Computed values

Formula & Symmetry & Theory & Result \\
\hline
TiZnAl & P-6m2, hexagonal & MS2 & unit-cell volume (Z = 1) 45.70 Å³; volume per atom 15.23 Å³ \\
YAgO$_{3}$ & R-3c, rhombohedral & WC & cell volume V (hexagonal axes) 369.8 Å³; number of atoms in the cell 30 \\
In$_{2}$Ga$_{2}$TeS$_{5}$ & Cm, monoclinic & r²SCAN+rVV10 & unit cell volume 481.4 Å³; number of formula units Z 2; volume per atom 24.07 Å³ \\
Hf$_{5}$C$_{4}$N & C2/m, monoclinic & r2SCAN & volume of the unit cell (20 atoms) 246.5 Å³ \\
SnS & P2$_{1}$3, cubic & r²SCAN+rVV10 & volume of the conventional unit cell 625.0 Å³; number of formula units Z 12 \\
MoCo$_{2}$ & P6$_{3}$/mmc, hexagonal & PBE & unit cell volume 143.3 Å³; number of atoms in the cell 12; volume per atom 11.94 Å³ \\
PbSi$_{4}$C$_{3}$Ge$_{2}$ & R3m, rhombohedral & rev-vdW-DF2 & volume of the unit cell (hexagonal axes, 30 atoms) 459.7 Å³ \\
Li$_{2}$Se & Pn-3m, cubic & HSE06 & conventional cell volume 165.2 Å³; number of atoms in the cell 6 \\